Calculated properties

At the DFT-r2SCAN level, orthorhombic CuGe2As3 (space group Imm2) shows a wavelength (dip in reflectance) of 620 nm and a reflectance (dip in reflectance) of 40 %.

At the DFT-r2SCAN level, rhombohedral Al3VSc2 (space group R-3m) shows a wavelength (dip in reflectance) of 660 nm and a reflectance (dip in reflectance) of 52 %.

According to DFT-r2SCAN, rhombohedral CoFe6 (space group R-3) has a wavelength (dip in reflectance) of 410 nm and a reflectance (dip in reflectance) of 48 %.

At the DFT-r2SCAN level, orthorhombic Al4CuPdBa2 (space group Amm2) shows a wavelength (dip in reflectance) of 410 nm and a reflectance (dip in reflectance) of 42 %.

According to DFT-r2SCAN, orthorhombic InRu6Zr5 (space group Immm) has a wavelength (dip in reflectance) of 520 nm and a reflectance (dip in reflectance) of 49 %.

At the DFT-r2SCAN level, TiNb2Pd (space group P4mm) shows a wavelength (dip in reflectance) of 400 nm and a reflectance (dip in reflectance) of 49 %.

According to DFT-r2SCAN, calcium ferrite-type Rh2NaO4 has a wavelength (dip in reflectance) of 700 nm and a reflectance (dip in reflectance) of 20 %.

According to DFT-r2SCAN, hexagonal Zn3RhCa2 (space group P63/mmc) has a wavelength (dip in reflectance) of 460 nm and a reflectance (dip in reflectance) of 56 %.

At the DFT-r2SCAN level, tetragonal Al8Ag4Y (space group I4/mmm) shows a wavelength (dip in reflectance) of 660 nm and a reflectance (dip in reflectance) of 64 %.

At the DFT-r2SCAN level, orthorhombic InLi2 (space group Cmcm) shows a wavelength (dip in reflectance) of 520 nm and a reflectance (dip in reflectance) of 42 %.

According to DFT-r2SCAN, Ba2Cr2OSe2F2 (space group I4/mmm) has a wavelength (dip in reflectance) of 440 nm and a reflectance (dip in reflectance) of 18 %.

At the DFT-r2SCAN level, Sc3SnO (space group P4/mbm) shows a wavelength (dip in reflectance) of 520 nm and a reflectance (dip in reflectance) of 35 %.

According to r2SCAN+rVV10, monoclinic AuY4AsTe2 (space group P2/m) has a wavelength (dip in reflectance) of 670 nm and a reflectance (dip in reflectance) of 22 %.

At the r2SCAN+rVV10 level, orthorhombic Ba3GeCl2 (space group Immm) shows a wavelength (dip in reflectance) of 580 nm and a reflectance (dip in reflectance) of 23 %.